Calculated properties

According to GGA-PBEsol, Cr2Ir5Au in I4/mmm has a magnetization M of 0.41 μ_B/atom.

At the r²SCAN level, Ag₂Nb₃S₆ (silver niobium sulfide) in Cmc2₁, #36 shows a magnetization M of 0.00 μ_B/atom.

According to r²SCAN, HfZrPtCo intermetallic in F4̄3m, #216 has a magnetization M of 0.30 μ_B/atom.

According to r²SCAN, Ca2Ag3F8 in C2/m has a magnetization M of 0.08 μ_B/atom.